DFT results

Calculations on Y2TeSe2 in Immm with r²SCAN+rVV10 yield an elastic constant (C11) of 87.2 GPa, an elastic constant (C12) of 23.5 GPa, an elastic constant (C13) of 24.0 GPa, an elastic constant (C22) of 133 GPa, an elastic constant (C23) of 27.0 GPa and an elastic constant (C33) of 51.6 GPa.
Calculations on H(i) in LiNbO3-type TiZnO3 with r²SCAN with HSE06 band edges yield an emission width at 300 K (hole capture at charge 0) of 0.60 eV.
With r²SCAN+U, by a search for non-collinear orders, we obtain for Cu3SiO4 in I-42m a net moment with spins free to turn of 0.00 μB per formula unit.
Calculations on Pd3Co in I4/mmm with r2SCAN yield a magnetisation of 0.60 T. Measurements on Pd3Co (phase not stated) find a saturation moment per atom of 0.84 μB.
Calculations on CoMn2Ge in F-43m (-3% (001) biaxial strain, out-of-plane dimension fixed) with WC (remark: doubtful) yield a density of states within about 0.2 eV of the Fermi level of 0.893 states/eV per atom, a mean Fermi velocity of 1.213 10⁵ m/s, a spin polarisation near the Fermi level of 86.39 % and a largest spin moment on one atom of 2.877 μB.
Calculations on IrSc6O12 in R-3 with r2SCAN yield a volume of 11.3 Å³/atom.
Calculations on Na2Cs2B10O17 in C2/c with r2SCAN yield a bulk modulus of 37 GPa.
With r²SCAN with HSE06 band edges, we obtain for Al(i) in Al2CaO4 in P2_1/c (growth conditions giving the lowest defect formation energy) (remark: further charges may be stable) a formation energy with Fermi level at valence band top (charge +3) of -10.41 eV, a formation energy with Fermi level at valence band top (charge +2) of -5.62 eV and a formation energy with Fermi level at valence band top (charge +1) of -1.10 eV.